{"formula": "BaAg8Al4", "sg": "I4/mmm, No. 139", "xc": "r²SCAN", "interband imaginary permittivity ε″ at 3 eV": 8.7, "interband imaginary permittivity ε″ at 5 eV": 5.0}